According to r2SCAN+U, the TaMnCa2O6(12-1) surface [#11] (top layer half a plane of O, then half a plane of O and 2 O) has a site-projected magnetic moment of the outermost Mn atoms of 3.13 μB.
According to DFT (r2SCAN), the WMn2Ba3O9(10-10) surface [#164] (top layer half a plane of O, then BaMnO, 2 O and BaWO) has a site-projected magnetic moment of the outermost Mn atoms of 2.91 μB.
At the r2SCAN+U level, the Ce2NCl3(011) surface [#72] (top layer Ce, then Cl) shows a site-projected magnetic moment of the outermost Ce atoms of 0.91 μB.
At the DFT (r2SCAN) level, the Os2Ba6ON6(01-12) surface [#148] (top layer half a plane of O, then 2 Ba) shows a site-projected magnetic moment of the outermost Os atoms of 0.18 μB.
According to DFT (r2SCAN), the Fe3B2(100) surface [#127] (top layer half a plane of Fe, then B) has a site-projected magnetic moment of the outermost Fe atoms of 2.82 μB.
According to DFT (r2SCAN), the Al6Co5(001) surface [#71] (top layer Co, then CoAl2) has a site-projected magnetic moment of the outermost Co atoms of 0.99 μB.
At the DFT (r2SCAN) level, the Cu3Au-type RhMn3(111) surface (top layer RhMn3, then RhMn3) shows a site-projected magnetic moment of the outermost Mn atoms of 4.02 μB.
At the DFT (r2SCAN) level, the IrFe4(101) surface [#87] (top layer Fe, then Fe and Ir) shows a site-projected magnetic moment of the outermost Fe atoms of 3.17 μB and a site-projected magnetic moment of the outermost Ir atoms of 0.76 μB.